Calculated properties

- rhombohedral HgInAsSe (R3m), In vacancy, Δμ at the growth limit of lowest defect ΔH<sub>f</sub>: r²SCAN+rVV10 with HSE06 band edges formation energy ΔE<sub>f</sub> with the Fermi level at the center of the bandgap 2.15 eV
- monoclinic Ta<sub>6</sub>Nb<sub>2</sub>Au (C2/m): r2SCAN Ta 5d PDOS per atom integrated over occupied states 4.0, occupied Ta 5d band centre relative to E<sub>F</sub> -1.87 eV, Nb 4d PDOS per atom integrated over occupied states 4.3, occupied Nb 4d band centre relative to E<sub>F</sub> -1.89 eV, Au 5d PDOS per atom integrated over occupied states 9.4, occupied Au 5d band centre relative to E<sub>F</sub> -5.77 eV
- NaCl-type neptunium monotelluride(110), 10.8 Å thick layer: PET-OMat-S (machine-learned potential) specific surface energy 0.74 J m-2
- V6WMo5 (Immm): r2SCAN absorption cross section per unit volume of a small sphere in water from 400 to 700 nm 10 μm²/μm³, absorption cross section per unit volume of a small sphere in water from 700 to 1350 nm 4.2 μm²/μm³
- hexagonal Zr<sub>6</sub>MnSe<sub>2</sub> (P-62m): r2SCAN L* (CIELAB colour) 80, color coordinate a* -1, b* coordinate in CIELAB colour space 4, C* (CIELAB color) 4
- film of tetragonal PbTiO<sub>3</sub>(100) on cubic ZnS(110): r²SCAN+rVV10 separation work 0.68 J m-2, minimum distance across the interface d<sub>min</sub> 2.04 Å, interface dipole barrier -0.74 eV
- tetragonal Li<sub>2</sub>Ti<sub>3</sub>O<sub>6</sub> (I4<sub>1</sub>/amd): r2SCAN lowest principal plasma energy 0.87 eV, ω<sub>p</sub>,mid/ω<sub>p</sub>,max (principal values) 1, flat-surface solar absorptance 55 %, localized surface plasmon resonance quality factor −ε<sub>1</sub>/ε<sub>2</sub> at 555 nm 0.00, reflectance R at λ = 555 nm 14 %
- rhombohedral PaNpO<sub>4</sub> (R-3m): r2SCAN hole effective mass in the ab plane 12 mₑ, effective mass of holes in the c direction 7.1 mₑ
- monoclinic La<sub>2</sub>NiFeO<sub>6</sub> (C2/m): r²SCAN+U magnetization M 0.60 μB/atom
- hexagonal Ni<sub>5</sub>Cu (P-6m2): r2SCAN average Bader volume of Ni 10.7 Å3, average Bader volume of Cu 10.8 Å3
- rhombohedral BiSbTe<sub>2</sub>S (R3m), free holes: r²SCAN + spin-orbit coupling (remark: The undoped crystal's own electrons and holes change the coefficient by 10 μV/K or more up to 10¹⁸ per cm³ at 300 K, up to 10¹⁹ at 600 K and up to 10²⁰ at 900 K, and the second set's often at heavier doping and lower temperature too. Those values hang on the gap, and on giving electrons and holes the same relaxation time. r2SCAN usually makes a gap too narrow. HSE06 gives these bands a gap of 0.05 eV) Seebeck coefficient α for a doping density of 1e+19/cm³ at 300 K 159 uV/K, Seebeck coefficient α for a doping density of 1e+20/cm³ at 300 K 124 uV/K, Seebeck coefficient α for a doping density of 1e+21/cm³ at 300 K 47 uV/K
- type-II clathrate germanium(110), terminated by 2 Ge, with 3 Ge beneath: r2SCAN specific surface energy 0.95 J m-2 [experimental value: Ge (phase not stated): surface energy = 0.76 J/m² (single crystal, (111) face, 1209 K)]
- rhombohedral Mg<sub>3</sub>Rh<sub>4</sub>Ga (R-3m): r2SCAN elastic shear modulus 75.8 GPa, E-modulus 194 GPa, Poisson ratio (ν) 0.28, crystal density 8.04 g/cc, K 148 GPa, universal elastic anisotropy (A<sub>U</sub>) 0.09
- rhombohedral La<sub>2</sub>NiTe (R-3m): r²SCAN+rVV10 ρλ along the worst axis 82.3 ×10⁻¹⁶ Ω m²
- PtSiS (Pca21): r2SCAN maximum squared thickness-shear coupling factor 0.4 %, maximum e<sub>31</sub>,f 0.33 C/m2, energy harvesting figure of merit in the optimum orientation 0.66 GPa
- stannite-type Ag<sub>2</sub>ZnSnS<sub>4</sub>(103) contacted by hexagonal Ti<sub>2</sub>AlC(0001): r²SCAN+rVV10 with HSE06 band edges (remark: this method failed a lab check: a barrier's change between two metals on one substrate) Φ<sub>Bn</sub> 0.92 eV, Φ<sub>Bp</sub> 0.41 eV